Computed values

DFT-r2SCAN gives GeO (space group P212121, No. 19) a maximum Pockels coefficient r_max of 1.74 pm/V, a (n³r)_max of 30.4 pm/V and a max. EO figure of merit n³r/ε_r (ε_r parallel to the field) of 2.61 pm/V. DFT-r2SCAN gives half-Heusler TbNiSb (space group F-43m, No. 216) a maximum Pockels coefficient r_max of 2.49 pm/V, a (n³r)_max of 173 pm/V, a max. EO figure of merit n³r/ε_r (ε_r parallel to the field) of 8.71 pm/V and a refractive index (RI) of 4.116.